DFT results

Q: What does HSE06+D3 give for 1T-ZrSe2?
A: The unit cell volume (Z = 1) is 71.25 Å³ and the volume per atom is 23.75 Å³.

Task: estimate the r²SCAN result for Cs2MgCl4 in Fd-3m.
Answer: unit-cell volume (56 atoms) 2104 Å³

Q: What does r²SCAN give for D022 TaPt3?
A: The volume of the conventional unit cell (Z = 2) is 124.7 Å³.

Task: estimate the r²SCAN result for Rb4PbO4 in P-1.
Answer: unit cell volume (18 atoms) 421.6 Å³ and volume per atom 23.42 Å³

Task: estimate the r²SCAN result for Bi2WO6 in C2/m.
Answer: volume of the conventional unit cell (36 atoms) 497.9 Å³

Task: estimate the PBEsol result for AuZnAl in F-43m.
Answer: unit-cell volume 215.1 Å³ and number of formula units Z 4

Task: estimate the PET-OMAD-S (machine-learned potential) result for Cd4SSeTe2 in P3m1.
Answer: unit cell volume 241.4 Å³ and number of formula units Z 1

Task: estimate the BLYP result for trigonal Te.
Answer: cell volume V (3 atoms) 140.3 Å³

Task: estimate the PBE+rVV10L result for Ta2Ru3Ni3 in Pmmm.
Answer: volume of the unit cell (Z = 1) 107.9 Å³

Q: What does PET-OMat-S (machine-learned potential) give for TiTaIrRu5 in Pmm2?
A: The unit cell volume (Z = 1) is 116.8 Å³.

Q: What does PET-OMat-S (machine-learned potential) give for CoNiSi4 in P4/nmm?
A: The volume of the unit cell is 155.5 Å³ and the number of atoms in the cell is 12.

Q: What does r²SCAN+rVV10 give for CsTl3Cl4 in Cmmm?
A: The unit cell volume (16 atoms) is 549.9 Å³.

Task: estimate the r²SCAN+U result for CuTaO3 in R-3.
Answer: unit-cell volume (hexagonal axes) 352.2 Å³ and number of atoms in the cell 30

Q: What does PBEsol give for Ni2CuSn4 in R-3m?
A: The unit cell volume (hexagonal axes) is 385.8 Å³ and the number of atoms in the cell is 21.

Task: estimate the PBEsol result for Ba2CaNbO6 in C2/m.
Answer: cell volume V 300.5 Å³ and number of atoms in the cell 20

Q: What does r²SCAN give for Ba8Bi10O27 in R-3?
A: The unit cell volume (hexagonal axes, 135 atoms) is 2249 Å³ and the volume per atom is 16.66 Å³.

Task: estimate the r²SCAN result for Zr2Ni2Sn in Cmmm.
Answer: unit cell volume 175.5 Å³ and number of formula units Z 2

Q: What does r²SCAN give for Y4CuGa12 in Im-3m?
A: The cell volume V is 630.4 Å³, the number of atoms in the cell is 34 and the volume per atom is 18.54 Å³.

Task: estimate the MACE-MPA-0 (machine-learned potential) result for MgInIBrCl in Pmmm.
Answer: unit cell volume (5 atoms) 155.5 Å³

Task: estimate the PBEsol result for Ca2IrInO6 in C2/m.
Answer: cell volume V (Z = 2) 247.2 Å³ and volume per atom 12.36 Å³

Q: What does PBEsol give for NbRe in Cmmm?
A: The cell volume is 63.36 Å³ and the number of atoms in the cell is 4.

Task: estimate the LAK result for GaAl2P2Sb in Imm2.
Answer: cell volume V 285.4 Å³ and number of atoms in the cell 12

Q: What does PBE give for LaZn2Pt3 in Cmmm?
A: The cell volume V is 223.7 Å³, the number of atoms in the cell is 12 and the volume per atom is 18.65 Å³.

Q: What does AM05 give for Ca2LaNbO6 in C2/m?
A: The unit cell volume is 282.5 Å³ and the number of formula units Z is 2.

Task: estimate the r²SCAN result for LuHfN2 in R-3m.
Answer: volume of the unit cell (hexagonal axes, 12 atoms) 147.4 Å³

Q: What does PET-OMat-S (machine-learned potential) give for Ti2Au2NiCuZn2 in P-4m2?
A: The cell volume is 119.3 Å³ and the number of atoms in the cell is 8.

Q: What does PBEsol give for Co7AuIn4 in P2/m?
A: The conventional cell volume (12 atoms) is 165.8 Å³.

Q: What does r²SCAN give for Cu2AuGaSe4 in I-42m?
A: The unit cell volume (Z = 2) is 355.5 Å³.

Q: What does GFN1-xTB (tight binding) give for SnSi3Ge4 in Cm?
A: The unit cell volume (16 atoms) is 386.1 Å³.

Task: estimate the r²SCAN result for ScTaO4 in Pnc2.
Answer: unit cell volume 140.7 Å³ and number of atoms in the cell 12

Q: What does SevenNet-0 (machine-learned potential) give for BiAlCl6 in R-3?
A: The unit cell volume (hexagonal axes, Z = 3) is 634.9 Å³.

Q: What does r²SCAN give for Ba4As2Te in Fd-3m?
A: The volume of the unit cell is 2742 Å³, the number of atoms in the cell is 56 and the volume per atom is 48.97 Å³.